Simulation summary

compound; symmetry; method; molar heat capacity at constant volume at 50 K [J/(mol K)]; molar heat capacity at constant volume at 100 K [J/(mol K)]; molar heat capacity at constant volume at 200 K [J/(mol K)]; molar heat capacity at constant volume at 298 K [J/(mol K)]; molar heat capacity at constant volume at 600 K [J/(mol K)]; molar heat capacity at constant volume at 1000 K [J/(mol K)]
tetragonal TlInTe2; -; r²SCAN+rVV10; 64.4; 86.4; 96.0; 98.0; 99.2; 99.6
orthorhombic LaMg2Pd; Cmcm; r2SCAN meta-GGA; 37.2; 68.8; 89.6; 94.8; 98.4; 99.2
B20 RuGe; P213; r2SCAN meta-GGA; 9.8; 27.8; 42.0; 46.2; 49.0; 49.6
monoclinic CaSnS2; P2_1/m; r²SCAN+rVV10; 29.2; 62.4; 87.2; 93.6; 98.4; 99.2
orthorhombic VSn2; Fddd; r2SCAN meta-GGA; 29.1; 53.4; 67.8; 71.4; 74.1; 74.4
rhombohedral TlYbS2; R-3m; r2SCAN meta-GGA; 42.4; 70.8; 90.4; 95.2; 98.8; 99.2
cubic Ba6ZrS8; Fm-3m; r²SCAN+rVV10; 129; 252; 334; 356; 369; 372
monoclinic CeSe2Br2; C2/m; r²SCAN+rVV10; 61.5; 97.0; 115.5; 120.5; 123.5; 124.5